Computed values

## Ag₂InBSe₄ (space group I-4)
r2SCAN results
remark: signs depend on the cell's orientation
SHG coefficient d31: -59.5 pm/V
SHG coefficient d14: -34.5 pm/V

## BaCaGa₄O₈ (space group Imm2)
r2SCAN results
remark: signs depend on the cell's orientation
SHG coefficient d33: -1.60 pm/V
SHG coefficient d32: 1.01 pm/V
SHG coefficient d31: 0.55 pm/V

## BaSrCaMgSi2O8 (space group P3m1)
r2SCAN results
remark: signs depend on the cell's orientation
SHG coefficient d22: -0.14 pm/V
SHG coefficient d31: -0.11 pm/V
SHG coefficient d33: -0.08 pm/V

## ZnGa2Te2Se2 (space group P1)
r2SCAN results
remark: signs depend on the cell's orientation
SHG coefficient d14: -64.4 pm/V
SHG coefficient d23: -15.8 pm/V
SHG coefficient d32: 11.6 pm/V
SHG coefficient d22: -11.2 pm/V
SHG coefficient d12: 10.6 pm/V
SHG coefficient d31: -6.09 pm/V

## Ga₂Te₂Se (space group Cc)
r2SCAN results
remark: signs depend on the cell's orientation
SHG coefficient d33: -109 pm/V
SHG coefficient d31: 23.9 pm/V
SHG coefficient d32: 17.8 pm/V
SHG coefficient d11: -16.5 pm/V
SHG coefficient d12: -7.75 pm/V
SHG coefficient d13: -1.51 pm/V

## Ag₂Ga₂TeSe₃ (space group C2)
r2SCAN results
remark: signs depend on the cell's orientation
SHG coefficient d23: 60.1 pm/V
SHG coefficient d14: 45.5 pm/V
SHG coefficient d16: -33.4 pm/V
SHG coefficient d22: 19.2 pm/V

## Ca₂Nb₂O₇ (calcium pyroniobate) (space group Cmc2₁)
r2SCAN results
remark: signs depend on the cell's orientation
SHG coefficient d33: 6.98 pm/V
SHG coefficient d31: 4.78 pm/V
SHG coefficient d32: 1.11 pm/V

## Li₂CdSiO₄ (space group Pmn2₁)
r2SCAN results
remark: signs depend on the cell's orientation
SHG coefficient d33: -0.44 pm/V
SHG coefficient d31: -0.39 pm/V
SHG coefficient d32: 0.34 pm/V

## Ag3VSe4 (space group P-43m)
r2SCAN results
remark: signs depend on the cell's orientation
SHG coefficient d14: 3.71 pm/V

## In₃AsTeSe₂ (space group Cm)
r2SCAN results
remark: signs depend on the cell's orientation
SHG coefficient d32: -83.4 pm/V
SHG coefficient d11: 59.7 pm/V
SHG coefficient d13: -48.2 pm/V
SHG coefficient d12: -19.4 pm/V
SHG coefficient d33: 17.0 pm/V
SHG coefficient d31: 14.6 pm/V

## Nd₄O₄Se₃ (space group Amm2)
r2SCAN results
remark: signs depend on the cell's orientation
SHG coefficient d31: -41.8 pm/V
SHG coefficient d33: -2.31 pm/V
SHG coefficient d32: -0.06 pm/V

## BaV₂O₆ (barium metavanadate) (space group C222)
r2SCAN results
remark: signs depend on the cell's orientation
SHG coefficient d14: 0.46 pm/V

## Mg₃CdO₄ (space group Pmn2₁)
r2SCAN results
remark: signs depend on the cell's orientation
SHG coefficient d33: 4.20 pm/V
SHG coefficient d32: -1.25 pm/V
SHG coefficient d31: -1.22 pm/V

## cristobalite-like germanium diselenide (space group I-42d)
r2SCAN results
remark: signs depend on the cell's orientation
SHG coefficient d14: 58.2 pm/V

## Mg₂AlSbO₆ (space group R3)
r2SCAN results
remark: signs depend on the cell's orientation
SHG coefficient d33: -1.58 pm/V
SHG coefficient d22: 0.96 pm/V
SHG coefficient d11: 0.62 pm/V
SHG coefficient d31: 0.00 pm/V

## Bi6TiV2O16 (space group C2)
r2SCAN results
remark: signs depend on the cell's orientation
SHG coefficient d22: -4.00 pm/V
SHG coefficient d16: -1.88 pm/V
SHG coefficient d23: -0.68 pm/V
SHG coefficient d14: 0.16 pm/V